With r2SCAN+rVV10, we obtain for Bi4RhTe (C2/c) an E_hull of 119 meV atom⁻¹, a cohesive energy per atom of 3.19 eV per atom, an electronic DOS g(E_F) of 0.40 per eV per atom, an unrenormalised electronic heat capacity coefficient of 5.58 mJ/(mol K²), a density of 10.16 g/cm^3 and a formation energy per atom including spin-orbit coupling of -0.067 eV per atom. With r2SCAN meta-GGA, we obtain for Fe2NZr4 (Fd-3m) an E_hull of 55 meV atom⁻¹, a cohesive energy per atom of 5.89 eV per atom, an electronic DOS g(E_F) of 0.72 per eV per atom, an unrenormalised electronic heat capacity coefficient of 11.97 mJ/(mol K²) and a density of 7.08 g/cm^3. With PBEsol+DMFT, we obtain for α-molybdenum monoboride (MoB) (+2.25% shear strain between [110] and [001]) an electronic specific-heat coefficient γ of 1.686 mJ/(mol K²). Experimentally, unstrained MoB (phase not stated) has a Sommerfeld coefficient of 2.32 mJ/(mol K²). Calculations on Na4PdS8Ti3 (Pm) with r2SCAN meta-GGA yield an E_hull of 58 meV atom⁻¹, a cohesive energy per atom of 4.25 eV per atom, an electronic DOS g(E_F) of 0.19 per eV per atom, an unrenormalised electronic heat capacity coefficient of 7.2 mJ/(mol K²) and a density of 3.36 g/cm^3. Calculations on aluminum monoselenide (AlSe) (C2/m) with r2SCAN+rVV10 yield a lattice vibrational entropy at 50 K of 7.4 J/(mol K), a lattice vibrational entropy at 100 K of 20.8 J/(mol K), a lattice vibrational entropy at 200 K of 43.8 J/(mol K), a lattice vibrational entropy at 298 K of 60.8 J/(mol K), a lattice vibrational entropy at 600 K of 93.6 J/(mol K) and a lattice vibrational entropy at 1000 K of 118.6 J/(mol K). Calculations on D022 TiAl3 (I4/mmm) with PET-OMAD-S (machine-learned potential) yield a lowest optical-branch frequency at the BZ center (negative for an imaginary mode) of 200.6 1/cm, a coefficient of linear expansion at 300 K averaged over the three principal axes of 13.37 10⁻⁶/K, a linear thermal expansion coefficient perpendicular to the c axis at 300 K of 12.30 10⁻⁶/K, a linear expansion coefficient α_∥c at 300 K of 15.51 10⁻⁶/K, a Gruneisen gamma at 300 K of 1.714 and a constant-pressure heat capacity (Cp) at 300 K of 90.00 J/(mol K). In the lab, TiAl3 (I4/mmm) shows a linear thermal expansion coefficient of 13.5 10⁻⁶/K, a linear thermal expansion coefficient of 10.65 10⁻⁶/K (293 to 1143 K) and a heat capacity of 98.38 J/(mol K) (298 K). With r2SCAN+U+rVV10, we obtain for Cl12LiV5 (C2/m) an E_hull of 1 meV atom⁻¹, an electronic DOS g(E_F) of 0.36 per eV per atom, an unrenormalised electronic heat capacity coefficient of 15.1 mJ/(mol K²) and a density of 2.97 g/cm^3. With r2SCAN+rVV10, we obtain for ordered YSb0.75P0.25 (Cmmm) an E_hull of 45 meV atom⁻¹, a cohesive energy per atom of 5.14 eV per atom, an electronic DOS g(E_F) of 0.12 per eV per atom, an unrenormalised electronic heat capacity coefficient of 0.56 mJ/(mol K²), a density of 5.62 g/cm^3 and a formation energy per atom including spin-orbit coupling of -1.482 eV per atom. With r2SCAN, quasi-harmonic to first order, at constant pressure, with the electrons' part, if any, we obtain for ε-tantalum mononitride (TaN) (P-62m) a constant-pressure heat capacity C_p at 300 K computed with the r2SCAN functional of 36.4 J/(mol K). Measurements on it find a heat capacity of 41 J/(mol K) (ε, hexagonal). With r2SCAN meta-GGA, we obtain for Ba5Pd6Ge6 (Im-3m) an E_hull of 72 meV atom⁻¹, a cohesive energy per atom of 4.13 eV per atom, an electronic DOS g(E_F) of 0.43 per eV per atom, an unrenormalised electronic heat capacity coefficient of 17.2 mJ/(mol K²) and a density of 7.09 g/cm^3. Calculations on BaHf2O6Pb (Imm2) with r2SCAN meta-GGA yield a lowest optical-branch frequency at the BZ center (negative for an imaginary mode) of 23.27 1/cm, a coefficient of linear expansion at 300 K averaged over the three principal axes of 5.295 10⁻⁶/K, a Gruneisen gamma at 300 K of 1.058, a constant-pressure heat capacity (Cp) at 300 K of 208.4 J/(mol K) and a standard entropy at 298.15 K of 270.9 J/(mol K). Calculations on ordered LaTe0.75S0.25 (R-3m) with r2SCAN+rVV10 yield an E_hull of 16 meV atom⁻¹, a cohesive energy per atom of 5.42 eV per atom, an electronic DOS g(E_F) of 0.55 per eV per atom, an unrenormalised electronic heat capacity coefficient of 2.60 mJ/(mol K²), a density of 6.40 g/cm^3 and a formation energy per atom including spin-orbit coupling of -1.977 eV per atom.